Rb2CdNp3S8 [Cm]
functional: r²SCAN+rVV10
minimum Cd–S interatomic distance: 2.59 angstrom
minimum Np–S interatomic distance: 2.66 angstrom
minimum Rb–S interatomic distance: 3.15 angstrom